DFT results

Crystal & Space group & System & Functional & Remark & Result \\
\hline
polar orthorhombic HfO2 & - & vacancy-mediated hafnium self-diffusion, net charge -4 & RPA+ on HSE06's orbitals & not checked against measurements & migration barrier (one hop, over the shortest distance, 3.41 Å) 3.00 eV \\
hexagonal Au2Ga2Sn & P6_3/mmc, no. 194 & - & r2SCAN meta-GGA & - & shear modulus 26.1 GPa; Young's modulus 71.2 GPa; Poisson ratio 0.36; density 10.6 g/cm³; hydrostatic bulk modulus 87.4 GPa; universal anisotropy index 0.80 \\
ScIrAl2 & Cmcm & - & r2SCAN meta-GGA & - & unscreened plasma energy of free electrons 4.40 eV; least unscreened plasma energy over polarisations 3.92 eV; lowest plasmon 17.69 eV; plasmonic quality −ε1/ε2 at 633 nm 0.16; sunlight absorbed by an opaque piece 42 %; daylight through a 10 nm film 29 % \\
CsCl-type YIn & - & - & r2SCAN meta-GGA & - & electron phonon coupling lambda 0.26; three lowest branches share of lambda 68 %; superconducting temperature 0.00 K; superconducting temperature anisotropic 0.00 K; Sommerfeld coefficient with phonon enhancement 2.7 mJ/(K² mol of formula units); states of both spins at Fermi level 0.45 per eV per atom \\
trigonal TmAc3P2N6 & P-3m1, no. 164 & - & r2SCAN meta-GGA & 4f levels left out & energy above hull 0.0 meV/atom; density 8.45 g/cm³; formation energy with spin-orbit coupling -1.448 eV/atom \\
Ba2Pd3Zn & Pmm2 & - & r2SCAN meta-GGA & - & elastic constant (C44) 16.4 GPa; elastic constant (C55) 18.9 GPa; elastic constant (C66) 20.2 GPa \\
monoclinic Ge2TeSe & Pm, no. 6 & conduction electrons & r2SCAN + spin-orbit coupling & The undoped crystal's own electrons and holes change the coefficient by 10 μV/K or more up to 10¹⁸ per cm³ at 300 K, up to 10¹⁹ at 600 K and up to 10²⁰ at 900 K, and the second set's often at heavier doping and lower temperature too. Those values, of which some even have their sign reversed, hang on the gap, and on giving electrons and holes the same relaxation time. r2SCAN usually makes a gap too narrow. HSE06 gives these bands a gap of 0.11 eV & highest power factor over relaxation time (with a coefficient of at least 100 microvolt per K, 300 K) 6.4 ×10¹⁰ W/(m K² s); highest power factor over relaxation time (with a coefficient of at least 100 microvolt per K, 600 K) 19 ×10¹⁰ W/(m K² s) \\
hexagonal Rb2Se2 & P-62m, no. 189 & p-type transport & HSE06 + spin-orbit coupling & - & Seebeck coefficient at 600 K (doping 1e+18 per cm³) 735 μV/K; Seebeck coefficient at 600 K (doping 1e+19 per cm³) 537 μV/K; Seebeck coefficient at 600 K (doping 1e+20 per cm³) 342 μV/K; Seebeck coefficient at 600 K (doping 1e+21 per cm³) 164 μV/K \\
monoclinic RbMnP2O7(110) surface & P2_1/c, no. 14 & O-terminated, with a half layer of Rb2O2 and Rb beneath & r2SCAN+U & - & moment within spheres of topmost atoms (Mn) 3.31 μB \\
RbIrO4 & C2/c & - & r2SCAN + spin-orbit coupling & - & valence spin splitting 0.00 meV; valence spin splitting coefficient α 0.00 eV Å; conduction spin splitting 0.00 meV; conduction spin splitting coefficient α 0.00 eV Å \\
Rh5Zn & P4/mmm & - & r2SCAN meta-GGA & - & resistivity times mean free path along worst axis 8.38 ×10⁻¹⁶ Ω m² \\
Ca3PdSb2 & Pnma & - & r2SCAN+rVV10 & - & mean Bader basin volume (Ca) 15.4 Å³; mean Bader basin volume (Pd) 27.2 Å³; mean Bader basin volume (Sb) 45.6 Å³ \\
SrMgPt2In & I-4m2 & - & r2SCAN meta-GGA & - & permittivity at 633 nm (ε1) -2.9; permittivity at 633 nm (ε2) 11 \\
orthorhombic MoCr2C(001) surface & Cmcm, no. 63 & Cr-terminated, with MoC beneath & r2SCAN meta-GGA & - & tensile surface stress averaged over directions 2.7 N/m \\
trigonal RhNi3Se8 & P-3m1, no. 164 & neutral Ni_i defect, 36-site supercell & r2SCAN+rVV10 & - & density of states within about 0.4 eV of the Fermi level 0.410 states/eV per atom \\
LiNbO3-type ZnTiO3 & R3c, no. 161 & F_O defect & r2SCAN with HSE06 band edges & further charges may be stable & transition level above valence band (+1/0) 3.77 eV; transition level below conduction band (+1/0) 0.80 eV \\
D023-ZrGa3 & - & - & r2SCAN meta-GGA & - & unscreened plasma energy of free electrons 4.94 eV; least unscreened plasma energy over polarisations 3.63 eV; lowest plasmon 15.23 eV; sunlight absorbed by an opaque piece 40 %; daylight through a 10 nm film 11 %; width of hyperbolic range 0.00 eV \\
4H-SiC & P6_3mc, no. 186 & B_C–O_C center & r2SCAN meta-GGA & - & binding energy (positive if they attract) (B_C(-1) + O_C(+2) → B_C–O_C(+1)) 1.07 eV; binding energy (positive if they attract) (B_C(-1) + O_C(+1) → B_C–O_C(0)) 0.72 eV; binding energy (positive if they attract) (B_C(-1) + O_C(0) → B_C–O_C(-1)) 0.43 eV \\
monoclinic Hf3O3N2 & Cm, no. 8 & C_O defect, on the 2a site, fractional coordinates 0.17, 0, 0.87 & HSE06 hybrid DFT & further charges may be stable & transition level above valence band (+4/+3) 0.90 eV; transition level below conduction band (+4/+3) 3.52 eV; transition level above valence band (+3/+2) 0.98 eV; transition level below conduction band (+3/+2) 3.45 eV; transition level above valence band (+2/-2) 1.80 eV; transition level below conduction band (+2/-2) 2.62 eV \\
orthorhombic Ba2ZnAs2 & Ibam, no. 72 & - & HSE06 + spin-orbit coupling & - & undoped conductivity over relaxation time (600 K) 0.00017 ×10¹⁸ per Ω m s; undoped conductivity over relaxation time (900 K) 0.012 ×10¹⁸ per Ω m s \\
rhombohedral Sr2CuGa & R3m, no. 160 & - & DFT (PBEsol) & - & lowest optical phonon at the zone centre (negative if imaginary) 73.59 cm⁻¹; resistivity from phonons at 300 K (in the basal plane) 46.55 μΩ cm; resistivity from phonons at 300 K (along c) 46.67 μΩ cm; electron-phonon coupling constant λ 0.385; electrons' mean free path at 300 K 7.240 nm \\
tetragonal La2Pt4Al3Sn & P-4m2, no. 115 & - & r2SCAN meta-GGA & - & electrons per atom (filled shells, La 5d) 2.0; band centre from the Fermi level (filled shells, La 5d) -2.70 eV; electrons per atom (filled shells, La 4f) 0.2; band centre from the Fermi level (filled shells, La 4f) -2.12 eV; electrons per atom (filled shells, Pt 5d) 9.0; band centre from the Fermi level (filled shells, Pt 5d) -3.72 eV \\
AgIn2Ga9 & P4/mmm & - & r2SCAN meta-GGA & - & colour CIELAB (L*) 95; colour CIELAB (a*) -1; colour CIELAB (b*) 0.00; colour CIELAB (C*) 1 \\
Ti2PdRh5 & I4/mmm & - & PET-OMAD-S (machine-learned potential) & - & shear modulus (Hill average) 127.5 GPa; Young's modulus (Hill average) 323.7 GPa; elastic constant C11 428.6 GPa; elastic constant C12 95.34 GPa; elastic constant C13 178.3 GPa; elastic constant C33 343.6 GPa \\
C6H4S4 & P21/c & at 6 GPa & r2SCAN+D3(BJ) & - & lattice constant a 12.80 Å; lattice constant b 3.521 Å; lattice constant c 16.94 Å; density 2.223 g/cm³; mean distance to the nearest neighbour 1.301 Å; shortest distance from S to its first shell of neighbours 1.726 Å \\
trigonal Rb3CuHg2Cl8 & P-3m1, no. 164 & - & r2SCAN+rVV10 shifted to the HSE06 gap & - & theoretical onset above band gap 0.19 eV; onset of direct absorption at 10 per μm 2.59 eV; direct absorption at 589 nm 2.9 per μm; efficiency of an ideal solar cell 0.5 μm thick by direct absorption 23.4 % \\
hexagonal Ca3SbBO3 & P6_3/mmc, no. 194 & C_Sb defect & r2SCAN with HSE06 band edges & - & zero phonon line (electron capture at charge 0) 1.57 eV; relaxation energy (electron capture at charge 0) 0.65 eV; mean phonon energy (electron capture at charge 0) 39 meV; lower bound on the Huang Rhys factor (electron capture at charge 0) 16.6; classical barrier to nonradiative capture (electron capture at charge 0) 0.32 eV; emission peak if radiative (electron capture at charge 0) 0.91 eV \\
orthorhombic CaRhO3 & Cmcm, no. 63 & - & r2SCAN meta-GGA & - & net magnetic moment 0.2 μB per atom \\
orthorhombic CuAg2Zn6 & Cmmm, no. 65 & - & r2SCAN meta-GGA & - & interband ε2 (0.5 eV) 106; interband ε2 (0.75 eV) 61; interband ε2 (1 eV) 29; interband ε2 (1.25 eV) 20; interband ε2 (1.5 eV) 19; interband ε2 (2 eV) 14 \\
trigonal NaTlCeF6 & P-31c, no. 163 & - & r2SCAN meta-GGA & - & energy above hull 66 meV/atom; cohesive energy 4.66 eV/atom; density 4.47 g/cm³; formation energy with spin-orbit coupling -3.265 eV/atom \\
Ag2TiF6 & P42/mnm & holes & r2SCAN + spin-orbit coupling & The holes are so heavy that they may hop rather than move in bands, which the calculation assumes & Seebeck coefficient at 900 K (doping 1e+18 per cm³) 890 μV/K; Seebeck coefficient at 900 K (doping 1e+19 per cm³) 692 μV/K; Seebeck coefficient at 900 K (doping 1e+20 per cm³) 494 μV/K; Seebeck coefficient at 900 K (doping 1e+21 per cm³) 295 μV/K \\
monoclinic ZnInGeAs3 & Cm, no. 8 & p-type transport & r2SCAN + spin-orbit coupling & The undoped crystal's own electrons and holes change the coefficient by 10 μV/K or more up to 10¹⁹ per cm³ at 300 K, up to 10¹⁹ at 600 K and up to 10²⁰ at 900 K, and the second set's often at heavier doping and lower temperature too. Those values, of which some even have their sign reversed, hang on the gap, and on giving electrons and holes the same relaxation time. r2SCAN usually makes a gap too narrow. HSE06 gives these bands a gap of 0.25 eV & highest power factor over relaxation time (with a coefficient of at least 100 microvolt per K, 300 K) 4.5 ×10¹⁰ W/(m K² s); highest power factor over relaxation time (with a coefficient of at least 100 microvolt per K, 600 K) 19 ×10¹⁰ W/(m K² s); highest power factor over relaxation time (with a coefficient of at least 100 microvolt per K, 900 K) 40 ×10¹⁰ W/(m K² s) \\